{"formula": "triclinic MgC20N2F28", "sg": "P-1", "case": "Ga substitutional on C (Ga_C)", "xc": "the study of a defect (r2SCAN+rVV10, along one configuration coordinate)", "width of the defect's emission band at half its height, at 300 K [eV]": 0.53, "defect's Huang-Rhys factor": 3.6}
{"formula": "monoclinic GeNb2O6", "sg": "C2/c", "case": "Mo substitutional on Nb (Mo_Nb)", "xc": "the study of a defect (r2SCAN, along one configuration coordinate)", "width of the defect's emission band at half its height, at 300 K [eV]": 0.59, "defect's Huang-Rhys factor": 6.9}
{"formula": "cubic ordered In0.75Al0.25As", "sg": "P-43m", "case": "Ni substitutional on Al (Ni_Al)", "xc": "the study of a defect (r2SCAN+rVV10, along one configuration coordinate)", "width of the defect's emission band at half its height, at 300 K [eV]": 0.21, "defect's Huang-Rhys factor": 7.4}